crystal, symmetry, functional, result
ZnSb2O3Br2, P-1, DFT-HSE06, calculated band gap 3.71 eV
Pd₄CuIn, P3m1, DFT-PBEsol, lowest optical phonon at the zone centre (negative if imaginary) 46.31 cm⁻¹